Computed values

Sc2AuZn (space group Pmmn) by r²SCAN => energy above hull 0.0 meV/atom, cohesive energy 3.88 eV/atom, states at Fermi level 0.30 per eV per atom, unenhanced Sommerfeld coefficient 2.84 mJ/(mol K²), density 7.76 g/cm³, formation energy with spin-orbit coupling -0.671 eV/atom
TiIrZnAl (space group F-43m) by r²SCAN => vibrational entropy (50 K) 12.4 J/(mol K), vibrational entropy (100 K) 39.6 J/(mol K), vibrational entropy (200 K) 87.2 J/(mol K), vibrational entropy (298 K) 122.0 J/(mol K), vibrational entropy (600 K) 188.4 J/(mol K), vibrational entropy (1000 K) 238.4 J/(mol K)
Y2ScRuGa3Ge2 (space group Amm2) by r²SCAN => energy above hull 2 meV/atom, cohesive energy 4.67 eV/atom, states at Fermi level 0.26 per eV per atom, unenhanced Sommerfeld coefficient 5.49 mJ/(mol K²), density 6.61 g/cm³
Ba2Ni4Ga3Si (space group P-4m2) by r²SCAN => energy above hull 156 meV/atom, cohesive energy 3.91 eV/atom, states at Fermi level 0.62 per eV per atom, unenhanced Sommerfeld coefficient 14.5 mJ/(mol K²), density 6.23 g/cm³
La6Ag5Au (space group Cmmm) by r²SCAN => energy above hull 15 meV/atom, cohesive energy 3.81 eV/atom, states at Fermi level 0.80 per eV per atom, unenhanced Sommerfeld coefficient 22.6 mJ/(mol K²), density 7.87 g/cm³, formation energy with spin-orbit coupling -0.365 eV/atom
amorphous Hf-Zr-O (cation ratio Hf:Zr = 64:36) by r²SCAN+rVV10 (remark: a learned potential made the glass) => vibrational entropy at 300 K 2.38 k_B per atom, zero-point energy 67.5 meV/atom
TiVInC (space group P-3m1) by r²SCAN => energy above hull 5 meV/atom, cohesive energy 5.45 eV/atom, states at Fermi level 0.50 per eV per atom, unenhanced Sommerfeld coefficient 4.76 mJ/(mol K²), density 6.62 g/cm³
HfTcRhSn (space group F-43m) by r²SCAN => energy above hull 0.0 meV/atom, cohesive energy 5.98 eV/atom, states at Fermi level 0.04 per eV per atom, unenhanced Sommerfeld coefficient 0.36 mJ/(mol K²), density 12.37 g/cm³, formation energy with spin-orbit coupling -0.649 eV/atom
1T-NbSe2, under +5.4% shear between [11-20] and [0001] by PBEsol+DMFT => electronic heat capacity coefficient γ 5.052 mJ/(mol K²) [lab value: unstrained NbSe2 (P63/mmc): Sommerfeld coefficient = 20.49 mJ/(mol K²)]
Ca6Pt2Au (space group Immm) by r²SCAN => energy above hull 38 meV/atom, cohesive energy 3.77 eV/atom, states at Fermi level 0.35 per eV per atom, unenhanced Sommerfeld coefficient 7.56 mJ/(mol K²), density 5.30 g/cm³, formation energy with spin-orbit coupling -0.720 eV/atom
CrPd2Au6 (space group C2/m) by r²SCAN => energy above hull 0.0 meV/atom, cohesive energy 3.69 eV/atom, states at Fermi level 0.34 per eV per atom, unenhanced Sommerfeld coefficient 7.29 mJ/(mol K²), density 16.05 g/cm³, formation energy with spin-orbit coupling -0.120 eV/atom
NiRh2Pt6 (space group C2/m) by r²SCAN => energy above hull 24 meV/atom, cohesive energy 5.55 eV/atom, states at Fermi level 1.08 per eV per atom, unenhanced Sommerfeld coefficient 22.95 mJ/(mol K²), density 18.04 g/cm³, formation energy with spin-orbit coupling -0.033 eV/atom
Sr3Al2Si3O12 (space group Ia-3d) by r²SCAN, harmonic => ratio of the lowest phonon gap's upper edge to its lower (1 if there is no gap) by r2SCAN 1.27, zero-point energy by r2SCAN 83.9 meV per atom, vibrational entropy at 298 K by r2SCAN 290 J/(mol K)
CuAu-ordered CuAlSe2 by r²SCAN, harmonic => ratio of the lowest phonon gap's upper edge to its lower (1 if there is no gap) by r2SCAN 1.48, zero-point energy by r2SCAN 34.7 meV per atom, vibrational entropy at 298 K by r2SCAN 132.8 J/(mol K)
InRu2Al3 (space group P4/mmm) by PBEsol+DMFT => electronic heat capacity coefficient γ 4.548 mJ/(mol K²)
ZrRu2In (space group Cmmm) by PBEsol+DMFT => electronic heat capacity coefficient γ 6.604 mJ/(mol K²)